r2SCAN run on CrRe2Se4 (P1) finished: energy above the hull (EAH) = 66 meV/atom, cohesive energy of the solid = 4.58 eV per atom, mass density = 8.45 g/cc, ΔEf with SOC = -0.458 eV per atom
r²SCAN, harmonic run on Sr3Ta4O12F2 (R-3m, No. 166) finished: r2SCAN frequency of the lowest optical mode at Γ (negative values denote imaginary frequencies) = -19 cm⁻¹, max. phonon frequency at q = 0 (r2SCAN, without NAC) = 888 cm⁻¹, min. cell-doubling phonon freq. (r2SCAN, imaginary as negative) = -7 cm⁻¹, r2SCAN most negative phonon frequency (0 if no imaginary modes) = -19 cm⁻¹, maximum phonon frequency (r2SCAN) = 891 cm⁻¹
HSE12s+SOC run on PtTiNb2S8 (P3m1, No. 156), +1.2% (0001) biaxial strain finished: computed band-gap energy = 0.00 eV
r2SCAN run on (111) AlZrSbO6 surface (P42nm, No. 102), AlO2-terminated, with O and Zr beneath, from the bulk band edges finished: valence band maximum below the vacuum level = 7.52 eV
r²SCAN with HSE06 band edges run on scheelite ZrGeO4, substitutional fluorine impurity at the oxygen site (F_O) finished: free-to-bound emission linewidth at room temperature (hole capture in charge state -1) = 0.75 eV
r2SCAN run on Ba2VH6 (Fm-3m, No. 225) finished: MFA critical temperature Tc = 23 K, paramagnetic Curie temperature θp = -70 K, energy width of the spin-wave spectrum = 8.1 meV, maximum magnon velocity = 5.0 km s⁻¹
r²SCAN+rVV10 shifted to the HSE06 gap run on CsNaCeS3 (P21/m) finished: RI (long-wavelength limit) = 2.19, ε∞ = 4.79, n at 589 nm = 2.43, long-wavelength Δn = 0.201, Δn at 589 nm = 0.342, photon energy at which the direct absorption coefficient reaches 1 μm⁻¹ = 2.50 eV
r²SCAN+rVV10 run on LaSnS (P4/nmm, No. 129) finished: D(EF) = 0.47 per eV per atom